Computed values

| Formula | Symmetry | Theory | Average interband ε₂ between 800 and 2500 nm |
|---|---|---|---|
| Nb5 Ru6 Sb1 | Immm | DFT-r2SCAN | 37 |
| AgAuZn | P63/mmc | DFT-r2SCAN | 26 |
| W3B2 | P4/mbm | DFT-r2SCAN | 59 |
| Zn1 Zr4 | I4/m | DFT-r2SCAN | 52 |
| P3 Pt7 Sr2 Ta1 | I-4m2 | DFT-r2SCAN | 25 |
| Al1 Au1 Cu2 Se4 | I-42m | DFT-r2SCAN | 14 |
| MgPd5As2 | C2/m | DFT-r2SCAN | 40 |
| La2Pt4GaSb3 | P-4m2 | DFT-r2SCAN | 21 |